HSE06 gives Lu₂BiO₂ [I4/mmm, tetragonal] a formation energy from the elements of -2.75 eV atom⁻¹.

r2SCAN gives CaMgBeN₂ [P2₁/c, monoclinic] a formation energy from the elements of -1.05 eV atom⁻¹.

r2SCAN+D4 gives Mg₃Be [P6₃/mmc, hexagonal] (remark: doubtful: it includes the strain energy of another functional's geometry) a formation energy from the elements of 0.24 eV atom⁻¹.

r2SCAN+rVV10 predicts that Cu₄TeS₃ [P4̄3m, cubic] has a formation energy from the elements of -0.23 eV atom⁻¹.

PET-MAD-S 1.6+D3(BJ) (machine-learned potential) gives Li₂Zn₂AsP [P4̄m2, tetragonal] (superlattice with 2/2 periodicity) a formation energy from the elements of -0.67 eV atom⁻¹.

SevenNet-0 (machine-learned potential) predicts that LiNi₂Si [Fm3̄m, cubic] has a formation energy from the elements of -0.50 eV atom⁻¹.

r2SCAN gives sodium hexafluoroyttrate [Pna2₁, orthorhombic] a formation energy from the elements of -3.52 eV atom⁻¹.

r2SCAN+rVV10 predicts that K₃Be₄(P₃O₁₀)(PO₄)₂ [C2, monoclinic] has a formation energy from the elements of -2.66 eV atom⁻¹.